[MACE-MPA-0 (machine-learned potential)] MgCdTe2 [C2/m]: cell volume = 448.6 Å³, number of formula units Z = 4
[PBEsol] SnPtTh [F-43m, no. 216]: unit cell volume = 305.8 Å³, number of formula units Z = 4, volume per atom = 25.48 Å³
[HSE06] Mo13W2Ta [P4/mmm, no. 123]: unit cell volume = 249.4 Å³, number of formula units Z = 1, volume per atom = 15.59 Å³
[PBEsol] ScSbFe2O6 [R3, no. 146] (remark: not the ground state): unit cell volume (hexagonal axes) = 335.4 Å³, number of formula units Z = 3
[PET-OMAD-S (machine-learned potential)] Ge2Sn [P-3m1, no. 164]: unit cell volume (Z = 2) = 160.2 Å³
[SevenNet-0 (machine-learned potential)] Zr3TiS8 [Amm2]: cell volume V (24 atoms) = 478.8 Å³
[r²SCAN] Co6NiTi [Fm-3m, no. 225] (remark: doubtful): volume of the conventional unit cell (32 atoms) = 359.7 Å³
[PBE0] PdErSb [F-43m, no. 216]: conventional cell volume (Z = 4) = 276.2 Å³
[r²SCAN] TiGe7O16 [Cmmm, no. 65]: cell volume (48 atoms) = 453.6 Å³, volume per atom = 9.450 Å³
[PBEsol] TaTiSi4 [Amm2, no. 38]: volume of the unit cell (12 atoms) = 170.9 Å³
[MACE-MPA-0 (machine-learned potential)] trimolybdenum phosphide [I-42m, no. 121]: unit cell volume = 456.6 Å³, number of atoms in the cell = 32, volume per atom = 14.27 Å³
[MACE-MPA-0 (machine-learned potential)] Ag6GeSO8 [I41/amd, no. 141]: unit cell volume (Z = 4) = 941.4 Å³
[r²SCAN] GaAlZn3CdNa2Te8 [P1, no. 1]: unit cell volume = 516.2 Å³, number of formula units Z = 1
[r²SCAN] MoVCrO7 [P-1, no. 2]: cell volume = 278.0 Å³, number of formula units Z = 2
[r²SCAN] olivine magnesium orthosilicate: volume of the conventional unit cell = 289.2 Å³, number of atoms in the cell = 28
[r²SCAN] Au9Ag2Ca3 [Immm, no. 71]: unit-cell volume = 592.2 Å³, number of atoms in the cell = 28